We ran r²SCAN+rVV10 on monoclinic CsK2P2 [C2/m, No. 12] and found that its volume is 30.7 Å³ per atom.
When ZrTiTe4 [P2/m] (-3% uniaxial strain along [001]) is calculated with optB88-vdW, the volume is 28.7 Å³ per atom.
We ran MACE-MPA-0 (machine-learned potential) on NbW2Mo8 [C2/m] (+2.4% biaxial strain in the (001) plane) and found that its volume is 16.3 Å³ per atom.
We ran r²SCAN+rVV10 on orthorhombic FrCoAmS3 [Cmcm, No. 63] and found that its volume is 27.3 Å³ per atom.
When hexagonal Tb5Ge3B [P63/mcm, No. 193] is calculated with DFT (r2SCAN), the volume is 23.0 Å³ per atom.
We ran DFT (r2SCAN) on rhombohedral Hf4Zr [R-3m, No. 166] and found that its volume is 22.6 Å³ per atom.
When tetragonal Hf2InAl [P4/mmm, No. 123] is calculated with DFT (r2SCAN), the volume is 19.9 Å³ per atom.
When tetragonal TaCo3Al2 [P4/mmm, No. 123] is calculated with DFT (r2SCAN), the volume is 12.1 Å³ per atom.